First-principles data

Calculations on a-Ga–As–Se (17 at.% Ga, 48 at.% As and 35 at.% Se) with r2SCAN+rVV10 (remark: a learned potential made the glass; the alloy has partly unmixed; its conductivities tend to be high) yield a Cahill minimum lattice thermal conductivity at 300 K of 0.35 W m⁻¹ K⁻¹, a high-temperature amorphous limit of thermal conductivity (Cahill–Pohl) of 0.36 W m⁻¹ K⁻¹, a longitudinal sound velocity v<sub>l</sub> of 2.73 km s⁻¹ and a shear sound velocity of 1.51 km s⁻¹.
Calculations on amorphous In65W18Ge11Si6 oxide with r2SCAN+rVV10 (remark: a learned potential made the glass) yield a Cahill minimum lattice thermal conductivity at 300 K of 0.77 W m⁻¹ K⁻¹, a high-temperature amorphous limit of thermal conductivity (Cahill–Pohl) of 0.83 W m⁻¹ K⁻¹, a longitudinal sound velocity v<sub>l</sub> of 4.29 km s⁻¹ and a shear sound velocity of 2.14 km s⁻¹.
Calculations on amorphous Sb19Ge8S55Te18 with r2SCAN+rVV10 (remark: a learned potential made the glass; its conductivities tend to be high) yield a Cahill minimum lattice thermal conductivity at 300 K of 0.30 W m⁻¹ K⁻¹, a high-temperature amorphous limit of thermal conductivity (Cahill–Pohl) of 0.30 W m⁻¹ K⁻¹, a longitudinal sound velocity v<sub>l</sub> of 2.46 km s⁻¹ and a shear sound velocity of 1.34 km s⁻¹.
With r2SCAN+rVV10, we obtain for amorphous silicon-carbon (49 at.% Si and 51 at.% C, 2.469 g/cm3) (remark: a learned potential made the glass; the glass is under strong stress) a Cahill minimum lattice thermal conductivity at 300 K of 1.5 W m⁻¹ K⁻¹, a high-temperature amorphous limit of thermal conductivity (Cahill–Pohl) of 2.2 W m⁻¹ K⁻¹, a longitudinal sound velocity v<sub>l</sub> of 9.72 km s⁻¹ and a shear sound velocity of 6.33 km s⁻¹.
Calculations on a-Ge–Te–Se (36 at.% Ge, 42 at.% Te and 22 at.% Se) with r2SCAN+rVV10 (remark: a learned potential made the glass; its conductivities tend to be high) yield a Cahill minimum lattice thermal conductivity at 300 K of 0.27 W m⁻¹ K⁻¹, a high-temperature amorphous limit of thermal conductivity (Cahill–Pohl) of 0.27 W m⁻¹ K⁻¹, a longitudinal sound velocity v<sub>l</sub> of 2.34 km s⁻¹ and a shear sound velocity of 1.29 km s⁻¹.
With r2SCAN+rVV10, we obtain for a-Ta<sub>0.68</sub>Hf<sub>0.32</sub>O<sub>x</sub> (remark: a learned potential made the glass) a Cahill minimum lattice thermal conductivity at 300 K of 0.75 W m⁻¹ K⁻¹, a high-temperature amorphous limit of thermal conductivity (Cahill–Pohl) of 0.81 W m⁻¹ K⁻¹, a longitudinal sound velocity v<sub>l</sub> of 4.00 km s⁻¹ and a shear sound velocity of 2.19 km s⁻¹.
Calculations on amorphous Ta27Te73 oxide with r2SCAN+rVV10 (remark: a learned potential made the glass) yield a Cahill minimum lattice thermal conductivity at 300 K of 0.63 W m⁻¹ K⁻¹, a high-temperature amorphous limit of thermal conductivity (Cahill–Pohl) of 0.66 W m⁻¹ K⁻¹, a longitudinal sound velocity v<sub>l</sub> of 3.35 km s⁻¹ and a shear sound velocity of 1.95 km s⁻¹.
With r2SCAN+rVV10, we obtain for a-Si<sub>0.878</sub>N<sub>0.122</sub>:H (10 at.% H, 2.283 g/cm3) (remark: a learned potential made the glass) a Cahill minimum lattice thermal conductivity at 300 K of 1.1 W m⁻¹ K⁻¹, a high-temperature amorphous limit of thermal conductivity (Cahill–Pohl) of 1.4 W m⁻¹ K⁻¹, a longitudinal sound velocity v<sub>l</sub> of 7.65 km s⁻¹ and a shear sound velocity of 4.42 km s⁻¹.
With r2SCAN+rVV10, we obtain for amorphous Si93Al7 oxynitride with 93% N (remark: a learned potential made the glass) a Cahill minimum lattice thermal conductivity at 300 K of 1.6 W m⁻¹ K⁻¹, a high-temperature amorphous limit of thermal conductivity (Cahill–Pohl) of 2.4 W m⁻¹ K⁻¹, a longitudinal sound velocity v<sub>l</sub> of 10.0 km s⁻¹ and a shear sound velocity of 5.77 km s⁻¹.
Calculations on amorphous germanium-selenium (25 at.% Ge and 75 at.% Se) with r2SCAN+rVV10 (remark: a learned potential made the glass; its conductivities tend to be high) yield a Cahill minimum lattice thermal conductivity at 300 K of 0.25 W m⁻¹ K⁻¹, a high-temperature amorphous limit of thermal conductivity (Cahill–Pohl) of 0.25 W m⁻¹ K⁻¹, a longitudinal sound velocity v<sub>l</sub> of 2.16 km s⁻¹ and a shear sound velocity of 1.17 km s⁻¹.
Calculations on a-Zr-Ba-O-N (cation ratio Zr:Ba = 90:10, N/(N+O) = 0.4) with r2SCAN+rVV10 (remark: a learned potential made the glass) yield a Cahill minimum lattice thermal conductivity at 300 K of 0.99 W m⁻¹ K⁻¹, a high-temperature amorphous limit of thermal conductivity (Cahill–Pohl) of 1.1 W m⁻¹ K⁻¹, a longitudinal sound velocity v<sub>l</sub> of 5.73 km s⁻¹ and a shear sound velocity of 3.02 km s⁻¹.
Calculations on a-Zn<sub>0.51</sub>Sn<sub>0.28</sub>Ga<sub>0.21</sub>O<sub>x</sub> with r2SCAN+rVV10 (remark: a learned potential made the glass) yield a Cahill minimum lattice thermal conductivity at 300 K of 0.98 W m⁻¹ K⁻¹, a high-temperature amorphous limit of thermal conductivity (Cahill–Pohl) of 1.1 W m⁻¹ K⁻¹, a longitudinal sound velocity v<sub>l</sub> of 5.23 km s⁻¹ and a shear sound velocity of 2.69 km s⁻¹.
With r2SCAN+rVV10, we obtain for a-Zn<sub>0.73</sub>Al<sub>0.27</sub>O<sub>x</sub> (remark: a learned potential made the glass) a Cahill minimum lattice thermal conductivity at 300 K of 1.0 W m⁻¹ K⁻¹, a high-temperature amorphous limit of thermal conductivity (Cahill–Pohl) of 1.1 W m⁻¹ K⁻¹, a longitudinal sound velocity v<sub>l</sub> of 5.48 km s⁻¹ and a shear sound velocity of 2.70 km s⁻¹.
Calculations on amorphous hafnium titanium silicon oxide (Ti/(Hf+Ti+Si) = 0.12, Si/(Hf+Ti+Si) = 0.11) with r2SCAN+rVV10 (remark: a learned potential made the glass) yield a Cahill minimum lattice thermal conductivity at 300 K of 0.94 W m⁻¹ K⁻¹, a high-temperature amorphous limit of thermal conductivity (Cahill–Pohl) of 1.0 W m⁻¹ K⁻¹, a longitudinal sound velocity v<sub>l</sub> of 4.93 km s⁻¹ and a shear sound velocity of 2.54 km s⁻¹.
Calculations on a-In–Se–S (8 at.% In, 56 at.% Se and 36 at.% S) with r2SCAN+rVV10 (remark: a learned potential made the glass; its conductivities tend to be high) yield a Cahill minimum lattice thermal conductivity at 300 K of 0.27 W m⁻¹ K⁻¹, a high-temperature amorphous limit of thermal conductivity (Cahill–Pohl) of 0.27 W m⁻¹ K⁻¹, a longitudinal sound velocity v<sub>l</sub> of 2.24 km s⁻¹ and a shear sound velocity of 1.19 km s⁻¹.
With r2SCAN+rVV10, we obtain for a-Al<sub>0.65</sub>Ti<sub>0.19</sub>Sr<sub>0.16</sub>O<sub>x</sub> (remark: a learned potential made the glass) a Cahill minimum lattice thermal conductivity at 300 K of 1.2 W m⁻¹ K⁻¹, a high-temperature amorphous limit of thermal conductivity (Cahill–Pohl) of 1.5 W m⁻¹ K⁻¹, a longitudinal sound velocity v<sub>l</sub> of 6.70 km s⁻¹ and a shear sound velocity of 3.60 km s⁻¹.